Simulation summary

Formula  Symmetry  Theory  Lowest Γ-point phonon frequency excluding acoustic modes (imaginary reported as negative) [cm^-1]  Average ε∞  Orientationally averaged refractive index in the long-wavelength limit
lutetium(III) selenide (Lu₂Se₃)  C2/c, No. 15  DFT (r2SCAN)  61.44  6.797  2.607